TiMg₃SrN₄ (I4₁/a), magnesium-site vanadium, frac. coords [0.02, 0.41, 0.06], Wyckoff symbol 16f; DFT-HSE06; transition level above valence band (0/-1): 3.20 eV; transition level below conduction band (0/-1): 0.39 eV
BaTi2O5 (Pnma), O vacancy, site 4c at 0.27 0.25 0.72; r²SCAN with HSE06 band edges (remark: further charges may be stable); transition level above valence band (+2/+1): 3.72 eV; transition level below conduction band (+2/+1): 0.82 eV
Na₂Ge₃P₃ (C2/m), sodium vacancy (V_Na), Wyckoff 4i, at 0.17 0 0.36 in direct coordinates; DFT-HSE06 (remark: further charges may be stable); transition level above valence band (0/-1): 0.05 eV; transition level below conduction band (0/-1): 1.67 eV
Mg3Se2S (Cc), Tm on Mg's site, site 4a at 0 0.08 0; r²SCAN+rVV10 with HSE06 band edges (remark: further charges may be stable; 4f levels left out); transition level above valence band (+1/0): 3.28 eV; transition level below conduction band (+1/0): 0.57 eV
MgTeO₄ (P2/c), tellurium-site antimony (Sb_Te); r²SCAN with HSE06 band edges (remark: further charges may be stable); transition level above valence band (0/-1): 1.67 eV; transition level below conduction band (0/-1): 1.95 eV
hexagonal antiperovskite Ba₃SbN, antimony-site carbon (C_Sb); DFT-HSE06; transition level above valence band (+2/+1): 0.14 eV; transition level below conduction band (+2/+1): 1.30 eV; transition level above valence band (+1/0): 0.54 eV; transition level below conduction band (+1/0): 0.89 eV; transition level above valence band (0/-1): 0.97 eV; transition level below conduction band (0/-1): 0.46 eV
SrSeO₃ (P2₁/c), strontium-site lanthanum (La_Sr); r²SCAN+rVV10 with HSE06 band edges; transition level above valence band (+1/-1): 3.64 eV; transition level below conduction band (+1/-1): 2.24 eV; transition level above valence band (-1/-3): 4.08 eV; transition level below conduction band (-1/-3): 1.80 eV
beta-Ga₂O₃ (C2/m), gallium-site lithium (Li_Ga); DFT-HSE06; transition level above valence band (+1/0): 1.05 eV; transition level below conduction band (+1/0): 3.13 eV; transition level above valence band (0/-1): 1.34 eV; transition level below conduction band (0/-1): 2.84 eV; transition level above valence band (-1/-2): 1.61 eV; transition level below conduction band (-1/-2): 2.57 eV
Tl₃SbS₃ (R3m), sulfur-site chlorine (Cl_S); r²SCAN+rVV10 with HSE06 band edges; transition level above valence band (+1/0): 1.55 eV; transition level below conduction band (+1/0): 0.38 eV; transition level above valence band (0/-1): 1.60 eV; transition level below conduction band (0/-1): 0.33 eV
SnS₂O₆ (P2₁/c), copper interstitial defect (Cuᵢ); r²SCAN with HSE06 band edges; transition level above valence band (+2/+1): 1.06 eV; transition level below conduction band (+2/+1): 3.32 eV
CuAu-I ordered In₀.₅Ga₀.₅As (P4̄m2), gallium vacancy (V_Ga); DFT-HSE06; transition level above valence band (+1/0): 0.70 eV; transition level below conduction band (+1/0): 0.00 eV
GaMg₂SbN₄ (Pmn2₁), gallium-site zinc (Zn_Ga); DFT-HSE06; transition level above valence band (0/-1): 0.62 eV; transition level below conduction band (0/-1): 2.02 eV
a-La₂O₃, lanthanum-site platinum (Pt_La), site average; DFT-HSE06 (remark: this method failed its lab check; a learned potential made the glass); transition level above valence band (+1/0): 1.67 eV; transition level below conduction band (+1/0): 3.07 eV; transition level above valence band (0/-1): 1.63 eV; transition level below conduction band (0/-1): 3.12 eV; transition level above valence band (-1/-2): 3.11 eV; transition level below conduction band (-1/-2): 1.64 eV
RbLiMoO4 (Cc), O vacancy; DD-RSH-CAM; transition level above valence band (+2/0): 4.97 eV; transition level below conduction band (+2/0): 3.99 eV; transition level above valence band (0/-1): 8.21 eV; transition level below conduction band (0/-1): 0.75 eV
AlVO4 (I-4), Mo on V's site; DFT-HSE06; transition level above valence band (+1/0): 3.67 eV; transition level below conduction band (+1/0): 1.35 eV
CaAl₂O₇B₂ (R3̄c), boron-site silicon (Si_B); DFT-HSE06; transition level above valence band (+1/0): 3.24 eV; transition level below conduction band (+1/0): 3.34 eV; transition level above valence band (0/-1): 4.79 eV; transition level below conduction band (0/-1): 1.80 eV
UCaBa₂O₆ (C2/m), uranium-site niobium (Nb_U); r²SCAN with HSE06 band edges; transition level above valence band (+1/0): 0.87 eV; transition level below conduction band (+1/0): 3.24 eV; transition level above valence band (0/-1): 1.04 eV; transition level below conduction band (0/-1): 3.07 eV
ZrO₂ (P4₂/nmc), zirconium self-interstitial (Zrᵢ); r²SCAN with HSE06 band edges (remark: further charges may be stable); transition level above valence band (+2/+1): 4.02 eV; transition level below conduction band (+2/+1): 1.68 eV
a-Al₂MgO₄, magnesium-site titanium (Ti_Mg), site average; DFT-r2SCAN (remark: the same calculation in HSE06 failed its lab check; a learned potential made the glass); transition level above valence band (+2/+1): 2.10 eV; transition level above valence band (+1/0): 3.51 eV; transition level above valence band (0/-1): 4.39 eV
Hf₄CaSr₃O₁₂ (Pm), calcium-site lithium (Li_Ca); DFT-HSE06; transition level above valence band (+1/-1): 0.85 eV; transition level below conduction band (+1/-1): 5.05 eV
SrK₂P₄O₁₂ (I4̄), strontium-on-potassium antisite (Sr_K); DFT-HSE06; transition level above valence band (+1/-1): 5.77 eV; transition level below conduction band (+1/-1): 1.88 eV
Mg2Cd2TeSe3 (C2), Li on Mg's site; r²SCAN+rVV10 with HSE06 band edges (remark: further charges may be stable); transition level above valence band (0/-1): 0.68 eV; transition level below conduction band (0/-1): 1.70 eV
BaZnBO₃F (P6̄), barium-site potassium (K_Ba); r²SCAN with HSE06 band edges (remark: further charges may be stable); transition level above valence band (0/-1): 1.20 eV; transition level below conduction band (0/-1): 4.28 eV
K₃P₆N₁₁ (P4₁32), potassium vacancy (V_K), at (0.38, 0.38, 0.38), Wyckoff 4a; r²SCAN with HSE06 band edges (remark: further charges may be stable); transition level above valence band (0/-1): 0.83 eV; transition level below conduction band (0/-1): 4.57 eV
Sr₃BN₃ (P4/mmm), boron-site beryllium (Be_B); DFT-HSE06; transition level above valence band (0/-1): 0.03 eV; transition level below conduction band (0/-1): 1.30 eV
Cs₃YP₂O₈ (P2₁), yttrium-site vanadium, at (0.16, 0.15, 0.66), Wyckoff 2a; DFT-HSE06; transition level above valence band (+2/+1): 0.73 eV; transition level below conduction band (+2/+1): 5.52 eV; transition level above valence band (+1/0): 2.05 eV; transition level below conduction band (+1/0): 4.20 eV; transition level above valence band (0/-1): 4.06 eV; transition level below conduction band (0/-1): 2.20 eV
BN (F4̄3m), beryllium–carbon defect pair (Be_B–C_B); PBE0; transition level above valence band (0/-2): 6.04 eV
Ruddlesden–Popper In₂La₂BaO₇, oxygen-site fluorine (F_O), Wyckoff 8j, x = 0.31, y = 0.31, z = 0.29; DFT-HSE06; transition level above valence band (+1/-1): 3.45 eV; transition level below conduction band (+1/-1): 0.63 eV
C20H4F10O6 (P21/c), C vacancy, site 4e at 0.33 0.7 0.42; DD-RSH-CAM; transition level above valence band (0/-1): 5.08 eV; transition level below conduction band (0/-1): 1.88 eV
SnBeAsP (I2₁2₁2₁), beryllium-site aluminum (Al_Be); r²SCAN with HSE06 band edges; transition level above valence band (+1/0): 1.35 eV; transition level below conduction band (+1/0): 0.03 eV
VTaO₅ (P2₁/c), tantalum self-interstitial (Taᵢ); DD-RSH-CAM; transition level above valence band (+5/+4): 2.75 eV; transition level below conduction band (+5/+4): 2.38 eV
Rb₄Th₂P₆Se₁₈ (P1̄), selenium-site antimony (Sb_Se), Wyckoff 2i, at 0.11 0.27 0.83 in direct coordinates; r²SCAN+rVV10 with HSE06 band edges; transition level above valence band (+1/0): 1.14 eV; transition level below conduction band (+1/0): 1.19 eV; transition level above valence band (0/-1): 1.27 eV; transition level below conduction band (0/-1): 1.06 eV